Calculated properties

Task: estimate the LDA result for RbCs₂Bi (Fm3̄m, no. 225).
Answer: shear modulus (Hill average) 4.23 GPa, Young's modulus (Hill average) 11.49 GPa, elastic constant C11 14.06 GPa, elastic constant C12 13.04 GPa, elastic constant C44 11.78 GPa and Poisson's ratio (Hill average) 0.357

Q: What does PET-OMAD-S (machine-learned potential) give for KNaSrCaBr₆ (R3, no. 146)?
A: The shear modulus (Hill average) is 6.63 GPa, the Young's modulus (Hill average) is 17.92 GPa, the elastic constant C11 is 29.35 GPa, the elastic constant C12 is 16.91 GPa, the elastic constant C13 is 16.45 GPa and the elastic constant C33 is 23.39 GPa.

Q: What does PET-OMat-S (machine-learned potential) give for MoCoNi2Si5 (Imm2)?
A: The shear modulus (Hill average) is 49.28 GPa, the Young's modulus (Hill average) is 133.9 GPa, the Poisson's ratio (Hill average) is 0.359, the longitudinal speed of sound in a polycrystal is 6.332 km/s, the transverse speed of sound in a polycrystal is 2.970 km/s and the elastic Debye temperature is 416.7 K.

Task: estimate the PET-OMat-S (machine-learned potential) result for Ta₂RuGe₂ (P4/mbm, no. 127) (on the lattice of Hf2RuGe2).
Answer: shear modulus (Hill average) 67.30 GPa, Young's modulus (Hill average) 173.6 GPa, elastic constant C11 250.7 GPa, elastic constant C12 86.92 GPa, elastic constant C13 103.9 GPa and elastic constant C33 167.0 GPa

Task: estimate the PET-OMAD-S (machine-learned potential) result for In₃Zn (Pm3̄m, no. 221).
Answer: shear modulus (Hill average) 8.13 GPa, Young's modulus (Hill average) 22.94 GPa, elastic constant C11 48.70 GPa, elastic constant C12 39.43 GPa, elastic constant C44 11.85 GPa and Poisson's ratio (Hill average) 0.410

Q: What does PET-OMat-S (machine-learned potential) give for LaYRh₂In₄ (Amm2, no. 38) (1 + 1 superlattice)?
A: The shear modulus (Hill average) is 26.50 GPa, the Young's modulus (Hill average) is 71.69 GPa, the highest zone-centre vibration of the computed cell is 173.3 cm⁻¹, the Poisson's ratio (Hill average) is 0.353, the longitudinal speed of sound in a polycrystal is 3.793 km/s and the transverse speed of sound in a polycrystal is 1.809 km/s.

Task: estimate the r2SCAN result for PdTe₂ (Pa3̄, no. 205).
Answer: shear modulus (Hill average) 22.84 GPa, Young's modulus (Hill average) 62.35 GPa, elastic constant C11 107.7 GPa, elastic constant C12 61.56 GPa, elastic constant C44 22.68 GPa and Poisson's ratio (Hill average) 0.365

Q: What does SevenNet-l3i5 (machine-learned potential) give for Zr₄AlSiC₂ (P6̄m2, no. 187)?
A: The shear modulus (Hill average) is 70.66 GPa, the Young's modulus (Hill average) is 180.1 GPa, the elastic constant C11 is 226.4 GPa, the elastic constant C12 is 90.58 GPa, the elastic constant C13 is 91.87 GPa and the elastic constant C33 is 197.3 GPa.

Q: What does PET-OMAD-S (machine-learned potential) give for Sr₃CaSe₄ (Pm3̄m, no. 221)?
A: The shear modulus (Hill average) is 28.58 GPa, the Young's modulus (Hill average) is 71.79 GPa, the highest zone-centre vibration of the computed cell is 159.2 cm⁻¹, the energy of mixing from SrSe and CaSe in the Fm-3m structure is 16.80 meV/atom, the Poisson's ratio (Hill average) is 0.256 and the longitudinal speed of sound in a polycrystal is 4.414 km/s.

Task: estimate the SevenNet-l3i5 (machine-learned potential) result for Mg₂Si₂PAs₃ (C2, no. 5).
Answer: shear modulus (Hill average) 22.86 GPa, Young's modulus (Hill average) 61.20 GPa, Poisson's ratio (Hill average) 0.339, longitudinal speed of sound in a polycrystal 5.403 km/s, transverse speed of sound in a polycrystal 2.669 km/s and elastic Debye temperature 312.2 K

Q: What does SevenNet-l3i5+D3(BJ) (machine-learned potential) give for BaLi₂GeSSe₃ (P1, no. 1)?
A: The shear modulus (Hill average) is 16.53 GPa, the Young's modulus (Hill average) is 43.26 GPa, the Poisson's ratio (Hill average) is 0.309, the longitudinal speed of sound in a polycrystal is 3.768 km/s, the transverse speed of sound in a polycrystal is 1.982 km/s and the elastic Debye temperature is 227.8 K.

Task: estimate the PBEsol result for NaRhTe2 (P-3m1).
Answer: shear modulus (Hill average) 24.28 GPa, Young's modulus (Hill average) 62.14 GPa, elastic constant C11 106.1 GPa, elastic constant C12 37.25 GPa, elastic constant C13 30.95 GPa and elastic constant C33 48.01 GPa

Q: What does r2SCAN give for Rb₂MgFeH₆ (P3̄m1, no. 164)?
A: The shear modulus (Hill average) is 14.52 GPa, the Young's modulus (Hill average) is 36.09 GPa, the elastic constant C11 is 40.33 GPa, the elastic constant C12 is 14.35 GPa, the elastic constant C13 is -1.14 GPa and the elastic constant C33 is 119.0 GPa.

Q: What does SevenNet-0 (machine-learned potential) give for SrRh3Zn2 (P6/mmm)?
A: The shear modulus (Hill average) is 42.52 GPa, the Young's modulus (Hill average) is 113.6 GPa, the elastic constant C11 is 149.6 GPa, the elastic constant C12 is 73.66 GPa, the elastic constant C13 is 97.59 GPa and the elastic constant C33 is 242.8 GPa.

Task: estimate the MACE-MPA-0 (machine-learned potential) result for Zn₃InGaS₆ (R3m, no. 160).
Answer: shear modulus (Hill average) 23.84 GPa, Young's modulus (Hill average) 63.17 GPa, elastic constant C11 100.6 GPa, elastic constant C12 48.73 GPa, elastic constant C13 38.94 GPa and elastic constant C33 89.75 GPa

Task: estimate the MACE-MPA-0+D3(BJ) (machine-learned potential) result for CaY₂O₄ (Fd3̄m, no. 227).
Answer: shear modulus (Hill average) 41.66 GPa, Young's modulus (Hill average) 111.2 GPa, elastic constant C11 146.9 GPa, elastic constant C12 94.10 GPa, elastic constant C44 56.58 GPa and Poisson's ratio (Hill average) 0.334